Simulation summary

Compound & Symmetry & Functional & Unit cell volume [Å³] & Number of formula units Z \\
\hline
UCo2 & Fd-3m & PBEsol & 316.5 & 8 \\